DFT results

formula	symmetry	functional	remark	result
Mg2TiB4	R-3m	DFT-r2SCAN	-	D_calc 3.08 g/cm3; ΔE vs. competing phases 37 meV/atom; crystal binding energy relative to isolated atoms 5.20 eV atom⁻¹; total DOS at the Fermi energy 0.16 per eV per atom
amorphous SnZnInOx (Sn:Zn:In = 45:34:21)	-	r2SCAN+rVV10	a learned potential made the glass	material density 6.395 g/cm3; Young's modulus 111.933 GPa; average cation coordination number 5.284; average bond length d_avg 2.066 Å; formation energy E_f -1.721 eV atom⁻¹
Mg2RhIn2	Ibam	DFT-r2SCAN	elastically unstable	D_calc 5.88 g/cm3
Sn2GeS3	Pnma	r2SCAN+rVV10	-	D_calc 4.79 g/cm3; ΔE vs. competing phases 13 meV/atom; crystal binding energy relative to isolated atoms 3.78 eV atom⁻¹